| compound | symmetry | theory | result |
|---|---|---|---|
| BaPdZnSb2 | P4/nmm | r²SCAN+rVV10 | d_NN(Pd–Sb) 2.72 Å; d_NN(Zn–Sb) 2.78 Å; d_NN(Ba–Sb) 3.60 Å |
| Hf3Se4 | P63/m | r²SCAN | formation energy from the elements -1.38 eV/atom |